{"formula": "Hf2ZnN", "sg": "P63/mmc", "case": "at 3 GPa", "xc": "HSE", "average volume per atom [Å³/atom]": 15.4}
{"formula": "amorphous Zr74Si26 oxide", "xc": "r²SCAN+rVV10", "remark": "a learned potential made the glass; this method failed its lab check; its conductivities tend to be low", "κAF at 600 K [W/m·K]": 1.04}
{"formula": "CuPd2", "sg": "I4/mmm, No. 139", "xc": "DFT-LDA", "D(E) averaged from about 0.2 eV below to about 0.2 eV above EF [states/eV per atom]": 1.225, "⟨vF⟩ [10⁵ m/s]": 3.139}
{"formula": "Cu2NbV3(PO4)6", "sg": "P1, No. 1", "xc": "r²SCAN+U", "single-crystal elastic constant C44 [GPa]": 41.6, "single-crystal elastic constant C55 [GPa]": 51.7, "single-crystal elastic constant C66 [GPa]": 54.3, "single-crystal elastic constant C14 [GPa]": 9.6, "single-crystal elastic constant C15 [GPa]": 12.2, "single-crystal elastic constant C16 [GPa]": 3.7}